DFT results

Q: What does PBEsol+DMFT give for Y3NiCd2 (P-3m1)?
A: The largest lasting magnetic moment of any d shell in the paramagnetic regime is 0.119 μB, the largest instantaneous d-electron local moment is 1.028 μB and the quasi-particle mass in units of the bare band mass is 1.122.

Task: estimate the PBEsol+DMFT result for Ni3Sb (Pm-3m).
Answer: largest lasting magnetic moment of any d shell in the paramagnetic regime 0.096 μB, largest instantaneous d-electron local moment 0.982 μB and quasi-particle mass in units of the bare band mass 1.487

Task: estimate the PBEsol+DMFT result for Ti8Co7Ir (I4/mmm) (external pressure of 16 GPa).
Answer: largest lasting magnetic moment of any d shell in the paramagnetic regime 0.576 μB, largest instantaneous d-electron local moment 1.617 μB and quasi-particle mass in units of the bare band mass 1.590

Q: What does PBEsol+DMFT give for Fe2Mn (C2/m)?
A: The largest lasting magnetic moment of any d shell in the paramagnetic regime is 0.771 μB, the largest instantaneous d-electron local moment is 2.202 μB and the quasi-particle mass in units of the bare band mass is 1.980.

Q: What does PBEsol+DMFT give for NiSeS (P2_13)?
A: The largest lasting magnetic moment of any d shell in the paramagnetic regime is 0.320 μB and the largest instantaneous d-electron local moment is 1.104 μB.

Task: estimate the PBEsol+DMFT result for CV2 (P-3m1).
Answer: largest lasting magnetic moment of any d shell in the paramagnetic regime 0.111 μB, largest instantaneous d-electron local moment 1.770 μB and quasi-particle mass in units of the bare band mass 1.213

Task: estimate the PBEsol+DMFT result for LaNbP2 (R-3m) (same cell size and shape as LaHfP2).
Answer: largest lasting magnetic moment of any d shell in the paramagnetic regime 0.178 μB, largest instantaneous d-electron local moment 1.761 μB and quasi-particle mass in units of the bare band mass 1.138

Task: estimate the PBEsol+DMFT result for Nb4CN3 (Amm2).
Answer: largest lasting magnetic moment of any d shell in the paramagnetic regime 0.083 μB, largest instantaneous d-electron local moment 1.607 μB and quasi-particle mass in units of the bare band mass 1.084

Q: What does PBEsol+DMFT give for Cr3Si-type Mo3Sn?
A: The largest lasting magnetic moment of any d shell in the paramagnetic regime is 0.104 μB, the largest instantaneous d-electron local moment is 1.768 μB and the quasi-particle mass in units of the bare band mass is 1.119.

Task: estimate the PBEsol+DMFT result for CuO (P42/mmc) (on the lattice of PdO).
Answer: largest lasting magnetic moment of any d shell in the paramagnetic regime 0.868 μB and largest instantaneous d-electron local moment 0.951 μB

Q: What does PBEsol+DMFT give for TiMnIrCu (P4_2/mmc)?
A: The largest lasting magnetic moment of any d shell in the paramagnetic regime is 3.012 μB and the largest instantaneous d-electron local moment is 3.313 μB.

Task: estimate the PBEsol+DMFT result for Sc2NiPtSb2 (P-4m2).
Answer: largest lasting magnetic moment of any d shell in the paramagnetic regime 0.000 μB, largest instantaneous d-electron local moment 0.958 μB and quasi-particle mass in units of the bare band mass 1.046

Q: What does PBEsol+DMFT give for Pd3Au (I4/mmm) (biaxially strained by -2.25% in the (100) plane, cell otherwise fixed)?
A: The largest lasting magnetic moment of any d shell in the paramagnetic regime is 0.105 μB, the largest instantaneous d-electron local moment is 0.693 μB and the quasi-particle mass in units of the bare band mass is 1.183.

Q: What does PBEsol+DMFT give for SrOsFeS6 (P-31m) (remark: doubtful: the cells may differ in a second way, such as a distortion that only some of them made, so their differences needn't come from the stated change)?
A: The largest lasting magnetic moment of any d shell in the paramagnetic regime is 0.605 μB and the largest instantaneous d-electron local moment is 1.790 μB.

Task: estimate the PBEsol+DMFT result for Cr substituting for Mn (next to 4 Mn and 4 Sn) in Mn2CoSn (F-43m) (1 in 16).
Answer: largest lasting magnetic moment of any d shell in the paramagnetic regime 3.578 μB and largest instantaneous d-electron local moment 3.724 μB

Task: estimate the PBEsol+DMFT result for Cs2NaCoC6N6 (Fm-3m) (+2.4% biaxial strain in the (001) plane).
Answer: largest lasting magnetic moment of any d shell in the paramagnetic regime 0.047 μB and largest instantaneous d-electron local moment 1.255 μB

Task: estimate the PBEsol+DMFT result for the (100) facet of WTiO4 (P2_12_12) (9.3 Å thick film).
Answer: largest lasting magnetic moment of any d shell in the paramagnetic regime 0.094 μB and largest instantaneous d-electron local moment 1.241 μB

Task: estimate the PBEsol+DMFT result for Sc2HfNiCu2Al3 (Amm2).
Answer: largest lasting magnetic moment of any d shell in the paramagnetic regime 0.029 μB, largest instantaneous d-electron local moment 0.968 μB and quasi-particle mass in units of the bare band mass 1.019

Q: What does PBEsol+DMFT give for CoIrPt4Al8 (C2/m)?
A: The largest lasting magnetic moment of any d shell in the paramagnetic regime is 0.077 μB, the largest instantaneous d-electron local moment is 1.356 μB and the quasi-particle mass in units of the bare band mass is 1.085.

Q: What does PBEsol+DMFT give for Rb2MnBr2Cl2 (Cmm2) (2 + 2 superlattice) (remark: not the ground state)?
A: The largest lasting magnetic moment of any d shell in the paramagnetic regime is 4.844 μB and the largest instantaneous d-electron local moment is 4.859 μB.

Task: estimate the PBEsol+DMFT result for MnPtTe (R3m) (-0.5% uniaxial strain along [1-100]).
Answer: largest lasting magnetic moment of any d shell in the paramagnetic regime 4.179 μB and largest instantaneous d-electron local moment 4.239 μB

Q: What does PBEsol+DMFT give for RuCoCuAl (P4mm) ([001]–[110] shear strain: +2.25%)?
A: The largest lasting magnetic moment of any d shell in the paramagnetic regime is 0.507 μB, the largest instantaneous d-electron local moment is 1.497 μB and the quasi-particle mass in units of the bare band mass is 1.597.

Q: What does PBEsol+DMFT give for KNbS2 (P-6m2)?
A: The largest lasting magnetic moment of any d shell in the paramagnetic regime is 0.000 μB and the largest instantaneous d-electron local moment is 1.659 μB.

Task: estimate the PBEsol+DMFT result for Mo2O3 (R-3c) (uniaxial strain ∥ [11-20]: -2%).
Answer: largest lasting magnetic moment of any d shell in the paramagnetic regime 0.000 μB, largest instantaneous d-electron local moment 1.625 μB and quasi-particle mass in units of the bare band mass 1.135

Task: estimate the PBEsol+DMFT result for the point defect Co_Fe (site 2 of 2) in MnFe3Al4 (P4/mmm) (site fraction 1/12).
Answer: largest lasting magnetic moment of any d shell in the paramagnetic regime 2.512 μB and largest instantaneous d-electron local moment 2.924 μB

Task: estimate the PBEsol+DMFT result for TiNb3W3Al (R3) (+1.5% uniaxial strain along [11-20], other dimensions held).
Answer: largest lasting magnetic moment of any d shell in the paramagnetic regime 0.058 μB, largest instantaneous d-electron local moment 1.730 μB and quasi-particle mass in units of the bare band mass 1.063

Q: What does PBEsol+DMFT give for MnCoPtAl (F-43m) (-0.5% biaxial strain parallel to (110))?
A: The largest lasting magnetic moment of any d shell in the paramagnetic regime is 3.622 μB and the largest instantaneous d-electron local moment is 3.765 μB.

Q: What does PBEsol+DMFT give for NaRuO3 (P2_1/m)?
A: The largest lasting magnetic moment of any d shell in the paramagnetic regime is 0.728 μB, the largest instantaneous d-electron local moment is 1.727 μB and the quasi-particle mass in units of the bare band mass is 1.742.

Q: What does PBEsol+DMFT give for the point defect Sb_S (site 1 of 3) in La3NiInS7 (P6_3) (site fraction 1/14) (remark: not the ground state)?
A: The largest lasting magnetic moment of any d shell in the paramagnetic regime is 0.739 μB and the largest instantaneous d-electron local moment is 1.000 μB.

Q: What does PBEsol+DMFT give for CrIr3 (Pm-3m) (uniaxial strain ∥ [111]: +0.75%)?
A: The largest lasting magnetic moment of any d shell in the paramagnetic regime is 1.117 μB, the largest instantaneous d-electron local moment is 2.321 μB and the quasi-particle mass in units of the bare band mass is 1.822.

Task: estimate the PBEsol+DMFT result for the point defect Ag_Mn in MnGa2Se4 (I-4) (site fraction 1/5).
Answer: largest lasting magnetic moment of any d shell in the paramagnetic regime 4.779 μB and largest instantaneous d-electron local moment 4.803 μB

Q: What does PBEsol+DMFT give for RhCo4 (I4/m)?
A: The largest lasting magnetic moment of any d shell in the paramagnetic regime is 0.701 μB, the largest instantaneous d-electron local moment is 1.624 μB and the quasi-particle mass in units of the bare band mass is 2.076.